| Formula | Space group | Case | Method | Remark | Surface energy [J/m²] |
|---|---|---|---|---|---|
| alpha-CuInSe₂ | - | (110) slab, Se-terminated, with CuIn beneath | DFT-r2SCAN | - | 0.4 |
| Sr₂Rh₃Cu | No. 166 | (101̄1) slab | DFT-r2SCAN | - | 1.1 |
| PbAs₂Te₄ | No. 15 | (111) slab | r²SCAN+rVV10 | perhaps lowered by a distortion | 0.3 |
| Cs₂ZrTe₃ | No. 63 | (110) slab | DFT-r2SCAN | - | 0.2 |
| FeO | No. 15 | (101̄) slab | r²SCAN+U+rVV10 | - | 1.0 |
| La₂TiIr₄Si₃ | No. 115 | (100) slab | DFT-r2SCAN | - | 1.7 |
| Fe₃Ni₂ | No. 12 | (110) slab | DFT-PBEsol | - | 2.7 |
| CaAuSb | P63mc | (10-10) surface, 16.1 Å film | DFT-r2SCAN | - | 0.8 |
| YSi₃ | No. 63 | (131) slab | r²SCAN+rVV10 | - | 1.1 |
| BeZnSn₂As₄ | No. 121 | (112) slab | r²SCAN+rVV10 | may be polar | 1.0 |
| Li15AgTa16O48 | P-1 | (001) surface | DFT-r2SCAN | - | 0.6 |
| CsZr3F13 | R-3m | (0001) surface | r²SCAN+rVV10 | - | 0.2 |